CsRbO6Br2 (R3m) was studied in LAK (remark: doubtful: it includes the strain energy of another functional's geometry), where its ΔE_mix vs. R3m RbO₃Br and R3m CsO₃Br equals 5.637 meV per atom.